| compound | space group | case | method | remark | result |
|---|---|---|---|---|---|
| Ir3 Si2 | No. 187 | double counting: fixed, bands: r2scan, kelvin: 600 | r²SCAN+DMFT at 600 K with a fixed double counting | - | magnetic ions' share of the states at the poorer edge of the gap by DMFT, taken as 0 if there is no gap or a wide band sets it 0.00 % |
| Au1 Mo2 Nb3 | No. 123 | - | r2SCAN | - | resistivity times mean free path along worst axis 11.1 ×10⁻¹⁶ Ω m² |
| Cu3 Mo2 O9 | No. 2 | - | r²SCAN and PBEsol+U | - | electronic permittivity 4.68; ionic permittivity 3.43; refractive index 2.16; birefringence 0.273; reflectance below the gap 0.135; electronic polarisability 24.7 Å³ per formula unit |
| Mo1 O3 | No. 33 | V_O, Wyck. 4a, frac. coords. 0.2 0.29 0.46, most defect-favoring growth limit | r²SCAN with HSE06 band edges | further charges may be stable | formation energy with Fermi level at valence band top (charge +2) -3.92 eV |